Computed values

- La4Sb3S (R-3m): r2SCAN total magnetic moment per formula unit 0.00 μB
- BaCdGa4O8 (P-31m): HSEsol total magnetic moment 0.00 μB/formula unit
- TiV2MoO6 (R3): PBEsol+SOC (remark: other calculations of this phase find no net moment) total magnetic moment 2.01 μB per formula unit
- Sn15TaTe16 (R3m): r2SCAN+rVV10 magnetic moment 2.99 μB/formula unit
- TiNb5C5 (C2/m): r2SCAN total spin moment 0.00 μB per formula unit
- Y3MnAl3Ge2 (P-62m): PBE total magnetization 0.00 μB per formula unit
- Mo2NCl8 (P2/c): r2SCAN+U+rVV10 total magnetic moment per formula unit 0.00 μB
- CsLuMo2O8 (P-3m1): HSE06 total magnetization 0.00 μB per formula unit
- CuTaO3 (R-3c): r2SCAN+rVV10 total magnetic moment 0.00 μB/formula unit
- ZrCu4Ag (F-43m): r2SCAN total spin moment 0.00 μB per formula unit
- Rb2NaCuF6 (Fm-3m): r2SCAN+U total magnetic moment 0.00 μB per formula unit
- UPd2Sn3 (P6/mmm): HSE06 (remark: not the ground state) magnetic moment 2.92 μB per formula unit
- defect chalcopyrite CdAl2S4: r2SCAN magnetic moment 0.00 μB per formula unit
- HfVS3Se (Pm): BEEF-vdW (remark: another spin order may be lower) net magnetic moment 1.03 μB per formula unit
- La3Ni4Si4 (Immm): r2SCAN net magnetic moment 0.00 μB per formula unit
- Sc4Pb2C (I4/mmm): r2SCAN total spin moment 0.00 μB/formula unit
- Ca2MgFe(CO3)4 (P-1): r2SCAN+U (remark: the magnetic order is undecided) net moment m per formula unit 4.0 μB
- TlTaO3F2 (Cc): HSE06 magnetic moment 0.00 μB/formula unit
- La2Ni2Ga (Immm): r2SCAN total magnetization 0.00 μB per formula unit
- BiMnS2Br (C2/m): r2SCAN total spin moment 0.00 μB per formula unit
- Ca3PbSe4 (P4/mmm): vdW-DF-cx magnetic moment per formula unit 0.00 μB
- Na2Tl5Bi (I4/mmm): r2SCAN total magnetization 0.00 μB per formula unit
- HfNbNi6 (P-6m2): r2SCAN net moment per formula unit 0.00 μB
- ScMg2Si2 (C2/m): r2SCAN magnetic moment per formula unit 0.00 μB